First-principles data

1. monoclinic HfO₂ (P2₁/c), Sc_{Hf}-Ca_{Hf} complex: PBE0 (remark: the host may rearrange around Ca_Hf–Sc_Hf(-1); the host may rearrange around Ca_Hf(0)) binding energy (positive if they attract) (Ca_Hf(0) + Sc_Hf(-1) → Ca_Hf–Sc_Hf(-1)) 0.47 eV